| crystal | symmetry | case | functional | remark | result |
|---|---|---|---|---|---|
| Ba2LaSbO6 | Pn-3 | - | r2SCAN | - | average volume per atom 16 Å³ per atom |
| CaLaCuTeSe2 | Cmcm | - | r²SCAN+rVV10 | - | hole effective mass along the a axis 0.27 m_0; hole eff. mass (c direction) 1.8 m_0; hole eff. mass (b direction) 11 m_0 |
| monoclinic Ba2BiTaO6 | - | (100) in-plane biaxial strain of +1% | PBEsol | without LO-TO splitting | highest phonon wavenumber at q = 0 (without LO–TO splitting) 747 cm^-1 |
| Hf2Ir2BiSb | Pm | - | r²SCAN shifted to the HSE06 gap | - | calculated absorption onset energy minus bandgap 0.06 eV; direct absorption onset at α = 10 μm⁻¹ 2.07 eV; direct absorption coefficient at 589 nm 10 per μm; ideal solar conversion efficiency of a 0.5 micron thick PV cell without phonon-assisted absorption 24.4 % |
| Ac2SiBr2 | P-3m1 | - | r²SCAN+rVV10 | - | calculated SOC-corrected minimum direct gap 0.55 eV |
| BaLiBi | P63/mmc | +3.6% shear, axes [0001] and [1-100] | PBEsol | - | calculated direct band gap 0.535 eV |
| CsRbMoS4 | P21/m | - | HSE06 | - | calculated lowest direct bandgap 2.59 eV; calculated band gap including spin-orbit coupling 2.56 eV |
| Sc3In2GaN6 | P3m1 | - | vdW-DF2 | doubtful: it includes the strain energy of another functional's geometry | formation enthalpy -1.0 eV per atom |